DFT results

Na2AgAsO4 in Pmn21, no. 31 by r²SCAN -> average QTAIM atomic volume of Na 8.8 Å3, average QTAIM atomic volume of Ag 23.4 Å3, average QTAIM atomic volume of As 8.0 Å3, average QTAIM atomic volume of O 17.3 Å3
AgZnGaSe3 in Cm, no. 8 by r²SCAN+rVV10 -> bulk elastic modulus 63 GPa
YScInN3 in P4/nmm, no. 129, (100) slab, 9.9 Å thick film by PBEsol -> surface IP 3.85 eV
NiAu5Ga4 in C2/m, no. 12 by r²SCAN -> average QTAIM atomic volume of Ni 13.6 Å3, average QTAIM atomic volume of Au 21.2 Å3, average QTAIM atomic volume of Ga 13.7 Å3
Sc2Fe3Al in R-3m by r²SCAN -> average energy of a set of vacancies 2.44 eV
hexagonal Hf(10-11) on top of tetragonal Cu2ZnSnSe4(100) by r²SCAN+rVV10 (remark: this method failed a lab check: work of separation) -> work of separation per unit area 2.82 J/m2
MgAl2O4 in Cmcm, holes by HSE06 + SOC -> Seebeck coefficient (1e+18 cm⁻³ doping, 900 K) 835 μV K⁻¹, Seebeck coefficient (1e+19 cm⁻³ doping, 900 K) 637 μV K⁻¹, Seebeck coefficient (1e+20 cm⁻³ doping, 900 K) 439 μV K⁻¹, Seebeck coefficient (1e+21 cm⁻³ doping, 900 K) 245 μV K⁻¹
FrEuO2 in P63/mmc, no. 194 by r²SCAN -> electron effective mass m_n* (density of states) 3.7 mₑ, 300 K effective density of conduction-band states N_C 1.8e+20 cm⁻³, separation between the lowest conduction band and the next one of the same spin 0.00 eV, energy offset to the CBM of the other spin channel 2.20 eV, effective mass of holes 2.5 mₑ, effective hole mass for density of states calculations 4.3 mₑ